## MgSe (P6<sub>3</sub>/mmc)
a calculation of effective masses (r2SCAN on HSE06's structure, without spin-orbit coupling) results
mean hole mass in r2SCAN: 0.46 mₑ
density-of-states mass of the electrons: 0.39 mₑ
electron mass in the lightest direction: 0.32 mₑ
electron mass in the heaviest direction: 0.49 mₑ
electrons' distance to the next band at their edge: 0.05 eV
density-of-states mass of the holes: 0.53 mₑ

## MgZnO2 (P4/mmm)
a calculation of effective masses (r2SCAN on HSE06's structure, without spin-orbit coupling) results
mean hole mass in r2SCAN: 0.92 mₑ
density-of-states mass of the electrons: 0.27 mₑ
electron mass in the lightest direction: 0.27 mₑ
electron mass in the heaviest direction: 0.27 mₑ
electrons' distance to the next band at their edge: 5.00 eV
density-of-states mass of the holes: 2.68 mₑ

## CaIn<sub>2</sub>O<sub>4</sub> (Fd-3m)
a calculation of effective masses (r2SCAN on HSE06's structure, without spin-orbit coupling) results
mean hole mass in r2SCAN: 3.31 mₑ
density-of-states mass of the electrons: 0.32 mₑ
electron mass in the lightest direction: 0.32 mₑ
electron mass in the heaviest direction: 0.32 mₑ
electrons' distance to the next band at their edge: 3.51 eV
density-of-states mass of the holes: 9.21 mₑ

## Ba<sub>2</sub>TiPoO<sub>6</sub> (R-3)
a calculation of effective masses (r2SCAN on HSE06's structure, without spin-orbit coupling) results
mean hole mass in r2SCAN: 0.42 mₑ
density-of-states mass of the electrons: 4.24 mₑ
electron mass in the lightest direction: 1.92 mₑ
electron mass in the heaviest direction: 1.96 mₑ
electrons' distance to the next band at their edge: 0.10 eV
density-of-states mass of the holes: 1.02 mₑ